FeNi7 (space group Fm-3m), j: 0.2, double counting: fixed, bands: r2scan, kelvin: 600 | r2SCAN+DMFT at 600 K with J = 0.2 eV and a fixed double counting (remark: with mostly assumed scattering) | paramagnet's electronic thermal conductivity at 600 K by DMFT: 49.1 W/(m K)
GdCo2B2 (space group I4/mmm) | r2SCAN+DMFT at 600 K with a fixed double counting (remark: with mostly assumed scattering) | paramagnet's electronic thermal conductivity at 600 K by DMFT: 35.5 W/(m K)